DFT results

When AgGa₂LaPd (I-4m2, No. 119) is calculated with HSE06 (remark: doubtful: it relaxed to a cell whose proportions differ from the given one's by over 8%), the softest optical mode frequency at q = 0 (negative if unstable) is 20.71 1/cm. We ran r2SCAN+D3(BJ) on ClHNa₂O (P4mm, No. 99) and found that its softest optical mode frequency at q = 0 (negative if unstable) is 89.65 1/cm. We ran HSE06 on Ni₄Re (I4/m, No. 87) and found that its softest optical mode frequency at q = 0 (negative if unstable) is 172.2 1/cm. When ordered La₂Cr₂Se₀.₅S₀.₅ (C2/m, No. 12) is calculated with r2SCAN (remark: not the ground state; doubtful), the softest optical mode frequency at q = 0 (negative if unstable) is -38.83 1/cm.